With r2SCAN shifted to the HSE06 gap, we obtain for cesium palladium technetium oxide (CsPdTc2O8) (space group No. 12) a theoretical blueshift of the absorption onset from the bandgap of 0.04 eV, a direct optical absorption onset E_onset at 10 μm⁻¹ of 2.14 eV, a 589 nm absorption coefficient due to k-conserving transitions of 6.3 per μm and an ideal solar conversion efficiency of a 0.5 micron thick PV cell without phonon-assisted absorption of 31.5 %.
Calculations on ordered TiMnCoGe0.5Si0.5 (space group No. 115) with r2SCAN yield an enthalpy of formation of -0.43 eV/atom.
Calculations on Zr2InAl (space group P4/mmm) with PBEsol yield a mean atomic volume of 20.0 Å³ per atom.
Calculations on C at the O position complexed with interstitial Cu in α-aluminium oxide with r2SCAN (remark: C_O–Cu_i(+8) may not be converged; C_O–Cu_i(+7) may not be converged; the host may rearrange around C_O–Cu_i(+7); a level of C_O–Cu_i may be missing) yield a transition level (+7/+8) above Ev of -0.59 eV.
With r2SCAN, we obtain for thallium silver fluoride (Tl2AgF7) (space group No. 65) an enthalpy of formation of -1.78 eV/atom.
With r2SCAN, we obtain for Eu(OH)I (space group C2/m) a magnitude of the spin contribution to the europium magnetic moment in the presence of SOC of 6.71 μ_B and a net spin magnetisation including spin-orbit coupling of 6.98 μB per formula unit.
Calculations on ZrNbMo2SiGe (space group Pm) (1 + 1 superlattice) with r2SCAN yield an enthalpy of formation of -0.56 eV/atom.
With r2SCAN, we obtain for silver lead phosphide (AgPbP) (space group No. 160) a lowest zone-center optical phonon frequency (negative if imaginary) of 45.39 cm^-1.
With HSE06, we obtain for the Ti-Cu-Al compound TiCuAl5 (space group No. 123) (remark: without LO-TO splitting) a highest Γ-point phonon frequency of 344 cm^-1.
With r2SCAN, we obtain for SrAu3Ge (space group I4mm) a real permittivity ε′ at 633 nm of -12 and an optical dielectric constant (imaginary part, 633 nm) of 26.
Calculations on ordered GeSe0.5S0.5 (space group No. 26) (temperature: 900, bands: hse06, carriers: electrons, doping: 19) with r2SCAN's bands fitted to HSE06's (with spin-orbit coupling) yield an Eg used (HSE06+SOC) of 1.53 eV.
With r2SCAN+rVV10, we obtain for C16H12MnN2O4 (space group No. 2) a magnetization M of 0.00 μB/atom.